Computed values

| Compound | Space group | Case | Functional | Result |
|---|---|---|---|---|
| Ti10Ge3As3 | P-62m | - | DFT-r2SCAN | Ti 3d contribution to N(E_F) in states per eV per Ti atom 0.98; Ge 4s contribution to N(E_F) in states per eV per Ge atom 0.007; Ge 4p contribution to N(E_F) in states per eV per Ge atom 0.059; As 4s contribution to N(E_F) in states per eV per As atom 0.009; As 4p contribution to N(E_F) in states per eV per As atom 0.051 |
| HfTi3N4 | Pm-3m | - | DFT-r2SCAN | Raman efficiency dS/dΩ of the most intense line 0 ×10⁻⁹ per cm per sr; total Raman scattering efficiency 0 ×10⁻⁹ per cm per sr |
| Cu2SnTeS2 | Cmc2_1 | - | DFT-r2SCAN | rigidity modulus 26 GPa; modulus of elasticity in tension 69 GPa |
| Sr3Si2As4 | C2/c | (001) slab, 9.3-Å-thick slab | DFT (LDA) | VBM depth below vacuum 4.19 eV |